Computed values

compound & symmetry & theory & remark & net magnetic moment [μB/formula unit] \\
\hline
cubic silver sulfide (AgS2) & Pa-3 & r2SCAN meta-GGA & - & 0.00 \\
hexagonal manganese germanide (Mn2Ge) & P-62m & AM05+SOC & - & 5.58 \\
Mn2Co4AlSb & I41/amd & r2SCAN meta-GGA & - & 10.04 \\
Co2GaAl4 & C2/m & r2SCAN meta-GGA & - & 0.78 \\
tetragonal intermetallic CoNiRh4Ga2 & P4/mmm & r2SCAN meta-GGA & - & 4.98 \\
monoclinic NaGeTaO5 & C2/c & r2SCAN meta-GGA & - & 0.00 \\
NaPaI4 & C2/m & r²SCAN+rVV10 & - & 2.00 \\
tetragonal Ce2Ti2Ge2N & I4/mmm & DFT (PBE) & - & 0.00 \\
cubic cobalt nickel rhodium sulfide (CoNiRh4S8) & F-43m & DFT (PBE) & another spin order may be lower & 1.05 \\
orthorhombic rubidium thallium manganese telluride (RbTlMn3Te4) & Pbam & r²SCAN+rVV10 & - & 0.00 \\
tetragonal thulium palladium platinum antimonide (Tm2PdPtSb2) & P-4m2 & DFT (PBEsol) & another spin order may be lower & 3.19 \\
hexagonal potassium zinc phosphide (KZnP) & P6_3/mmc & r²SCAN+rVV10 & - & 0.00 \\
monoclinic zinc manganese iron fluoride (Zn2MnFeF10) & P2_1/c & r2SCAN meta-GGA & - & 0.00 \\
tetragonal intermetallic MgHf2Mn & P4/mmm & r2SCAN meta-GGA & - & 0.00 \\
monoclinic cobalt chloride (CoCl2) & C2/m & LDA+U & not the ground state & 0.00 \\
tetragonal intermetallic SrZnIn3 & I4mm & r2SCAN meta-GGA & - & 0.00 \\
orthorhombic intermetallic FrNa2 & Imma & r2SCAN meta-GGA & - & 0.00 \\
rhombohedral KSbO3 & R-3 & HSE06 hybrid DFT & - & 0.00 \\
hexagonal intermetallic PuRu2 & P6_3/mmc & DFT (PBEsol) & another spin order may be lower & 4.11 \\
La3ScNi4 & Pmm2 & r2SCAN meta-GGA & - & 0.00 \\
orthorhombic intermetallic V2Co3Ni3 & Pmmm & r2SCAN meta-GGA & - & 0.77 \\
orthorhombic calcium vanadium oxide (Ca2VO4) & Pbam & HSE06 hybrid DFT & the magnetic order is undecided & 1.00 \\
Ni10SnSi & C2/m & r²SCAN+SOC & another spin order may be lower & 3.63 \\
tetragonal lithium palladium vanadium oxide (LiPd2VO4) & P4/nmm & r2SCAN meta-GGA & another spin order may be lower & 2.0 \\
tetragonal calcium cobalt phosphide (CaCo2P2) & I4/mmm & DFT (PBEsol) & - & 1.07 \\
Nd2Al3Si & Pmm2 & r2SCAN meta-GGA & 4f moments left out & 0.00 \\
triclinic Ca3Mg3Te2O12 & P1 & r²SCAN+rVV10 & - & 0.00 \\
monoclinic Bi3AsS3 & P2_1/m & r²SCAN+D4 & - & 0.00 \\
Hf2VMoN4 & P4mm & DFT (PBE) & not the ground state & 0.87 \\
monoclinic yttrium ruthenium oxide (Y2RuO6) & P2/c & r²SCAN+rVV10 & - & 0.00 \\
tetragonal intermetallic CoPt2 & I4_1/amd & HSE06 hybrid DFT & another spin order may be lower & 2.74 \\
rhombohedral MgSO3 & R-3 & HSE06+D3 & - & 0.00 \\